HSE predicts that Al$_2$V$_4$O$_9$ in No. 165 has a formation energy of -2.87 eV/atom.